Simulation summary

## ThPaN3 [Pnma]
r²SCAN results
formation energy from the elements: -1.9 eV/atom

## rhombohedral GaSi [R-3m, no. 166]
r²SCAN results
formation energy from the elements: 0.1 eV/atom

## tetragonal GaAl2As3 [I-4m2, no. 119]
r2SCAN+rVV10 results
formation energy from the elements: -0.5 eV/atom

## tetragonal CoIrGa2 [P4/mmm, no. 123]
r²SCAN results
formation energy from the elements: -0.3 eV/atom

## monoclinic BaLa5Te6 [C2/m, no. 12]
r2SCAN+rVV10 results
formation energy from the elements: -1.9 eV/atom

## tetragonal Y5Ru2Bi [I4/mcm, no. 140]
r²SCAN results
formation energy from the elements: -0.5 eV/atom

## orthorhombic Ti3Ga [Pmmn, no. 59]
r²SCAN results
formation energy from the elements: -0.3 eV/atom

## HfNiRhPd [Pmmm]
r²SCAN results
formation energy from the elements: -0.7 eV/atom

## ThRuH3 [Cmcm]
r²SCAN results
formation energy from the elements: -0.5 eV/atom

## orthorhombic Sc6Ni5Ag [Cmmm, no. 65]
r²SCAN results
formation energy from the elements: -0.4 eV/atom

## RuIr3In4 [Im-3m]
r2SCAN+rVV10 results
formation energy from the elements: -0.2 eV/atom

## rhombohedral thulium formate [R3m, no. 160]
r²SCAN results
formation energy from the elements: -1.5 eV/atom

## tetragonal ErAu2 [I4/mmm, no. 139]
r²SCAN results
formation energy from the elements: -1.0 eV/atom

## trigonal CuMnOsO6 [P-31c, no. 163]
r2SCAN+U results
formation energy from the elements: -1.3 eV/atom

## Li4IrO4 [I4/m]
r²SCAN results
formation energy from the elements: -1.7 eV/atom

## Hf3FeCu [Fmmm]
r²SCAN results
formation energy from the elements: 0.0 eV/atom

## monoclinic KMgSbBr2Cl4 [C2, no. 5]
GGA-PBEsol results
formation energy from the elements: -1.4 eV/atom

## RhPtGe [F-43m]
r²SCAN results
formation energy from the elements: -0.5 eV/atom

## hexagonal Ca6InN5 [P6_3/mcm, no. 193]
r²SCAN results
formation energy from the elements: -0.8 eV/atom

## Hg2SiO4 [Fddd]
r²SCAN results
formation energy from the elements: -1.5 eV/atom

## orthorhombic KRbTiBrCl5 [Imm2, no. 44]
PET-OMat-S (machine-learned potential) results
formation energy from the elements: -1.9 eV/atom

## tetragonal ordered Cd0.2Zn0.8Se [I4/mmm, no. 139]
HSE06 results
remark: doubtful: it includes the strain energy of another functional's geometry
formation energy from the elements: -0.5 eV/atom

## orthorhombic Ca4Pt4ZnCd [Pmmm, no. 47], superlattice period 1 + 1
PET-OMAD-S (machine-learned potential) results
formation energy from the elements: -0.8 eV/atom

## orthorhombic Ca3Ti2O7 [Imm2, no. 44]
LDA results
remark: doubtful: it includes the strain energy of another functional's geometry
formation energy from the elements: -3.5 eV/atom
expt.: Ca3Ti2O7 (Cmc21): formation enthalpy = -3950.5 kJ/mol (298 K)